WC gives tetragonal Ca2STe (space group P4/mmm, no. 123) a unit cell volume of 108.9 Å³, a number of formula units Z of 1 and a volume per atom of 27.22 Å³.
PBEsol predicts that monoclinic Ga2V4BC (space group Pm, no. 6) has a unit cell volume (8 atoms) of 95.54 Å³ and a volume per atom of 11.94 Å³.
PBE+D3(BJ) gives NbMoS2Se2 (space group P-6m2) a unit-cell volume (Z = 1) of 114.9 Å³ and a volume per atom of 19.14 Å³.
r2SCAN+rVV10 predicts that K4Hg2PoSe (space group I41/amd) has a conventional cell volume of 1051 Å³, a number of formula units Z of 4 and a volume per atom of 32.84 Å³.
HSE06 gives monoclinic AgLaSrSe3 (space group P21/m, no. 11) a cell volume V (Z = 2) of 339.3 Å³ and a volume per atom of 28.27 Å³.
PBEsol predicts that tetragonal Ta2YSi2C (space group P4/mmm, no. 123) has a volume of the conventional unit cell (6 atoms) of 98.88 Å³ and a volume per atom of 16.48 Å³.
PET-OMat-S (machine-learned potential) predicts that orthorhombic Au2Ta (space group Immm, no. 71) has a unit cell volume (Z = 2) of 104.8 Å³.
PET-OMat-S (machine-learned potential) predicts that cubic NbZr3N4 (space group Pm-3m, no. 221) has a volume of the unit cell (Z = 1) of 94.69 Å³.
r2SCAN predicts that Ta2ON2 (space group R-3m) has a volume of the conventional unit cell (hexagonal axes) of 352.5 Å³, a number of formula units Z of 6 and a volume per atom of 11.75 Å³.
PET-OMAD-S (machine-learned potential) gives monoclinic In2Ca3Ge4 (space group C2/m, no. 12) a cell volume of 427.0 Å³, a number of atoms in the cell of 18 and a volume per atom of 23.72 Å³.
GFN1-xTB (tight binding) predicts that rhombohedral GeCSi6 (space group R3, no. 146) has a conventional cell volume (hexagonal axes, 24 atoms) of 423.7 Å³.
LDA predicts that cubic YCsRb2F6 (space group Fm-3m, no. 225) has a cell volume V (40 atoms) of 884.9 Å³.